Simulation summary

DFT (r2SCAN) run on PdGa (Pm-3m) finished: net moment per formula unit = 0.00 μB
DFT (r2SCAN) run on Ti3Ga2N2 (I4/mmm) finished: net moment per formula unit = 0.00 μB
HSE06+D3 run on Al2TeSe (P-3m1) finished: net moment per formula unit = 0.00 μB
DFT-PBE run on TbCoO3 (Pnma) (remark: 4f moments left out) finished: net moment per formula unit = 0.00 μB
DFT-PBEsol run on Co2FeSi (Fm-3m) finished: net moment per formula unit = 5.43 μB
LDA (VWN) run on FePdMn2N (P4/mmm) (remark: another spin order may be lower) finished: net moment per formula unit = 7.23 μB
DFT (r2SCAN) run on GaNbWO6 (P-42_1m) finished: net moment per formula unit = 0.00 μB
DFT (r2SCAN) run on CdZnO2 (R-3m) finished: net moment per formula unit = 0.00 μB
DFT (r2SCAN) run on La2Er2Mg2InAl (P-4m2) (remark: 4f moments left out) finished: net moment per formula unit = 0.00 μB
B3LYP run on Ca27PdC26Se9 (P3m1) finished: net moment per formula unit = 0.00 μB
DFT (r2SCAN) run on VNbO4 (Cmmm) (remark: other calculations of this phase find no net moment) finished: net moment per formula unit = 1.93 μB
DFT (r2SCAN) run on Ta3Fe3Co3ZnAl2 (Imm2) finished: net moment per formula unit = 0.00 μB
DFT (r2SCAN) run on MgIn2O4 (Imma) finished: net moment per formula unit = 0.00 μB
DFT (r2SCAN) run on LiScNpS4 (Imma) finished: net moment per formula unit = 0.00 μB
r²SCAN+U run on CsRb2CeF6 (P2_1/c) finished: net moment per formula unit = 1.0 μB
DFT-PBEsol run on chromium arsenide (CrAs) (P6_3/mmc) (remark: other calculations of this phase find no net moment) finished: net moment per formula unit = 2.43 μB
r²SCAN+U run on MnInO2(BO3) (P3) finished: net moment per formula unit = 0.00 μB
DFT (r2SCAN) run on La2MnNiO6 (Fm-3m) finished: net moment per formula unit = 5.0 μB
DFT-PBEsol run on VMnFe (P4/nmm) (remark: another spin order may be lower) finished: net moment per formula unit = 2.11 μB
DFT (r2SCAN) run on Nb2VAuN (P4/mmm) finished: net moment per formula unit = 0.00 μB
DFT (r2SCAN) run on rubidium oxide (Rb2O) (Cmcm) finished: net moment per formula unit = 0.00 μB
TASK run on CeAu2Cd (Fm-3m) finished: net moment per formula unit = 1.20 μB
revTPSS run on Ta4NbRe3 (Pmmm) finished: net moment per formula unit = 0.00 μB
DFT (r2SCAN) run on Y3O2Cl (P63/mmc) finished: net moment per formula unit = 0.00 μB